{"compound": "rhombohedral Na₂LiGdBr₆", "space_group": "No. 146", "method": "r2SCAN+rVV10", "conventional cell volume (hexagonal axes, 30 atoms) [Å³]": 860.7}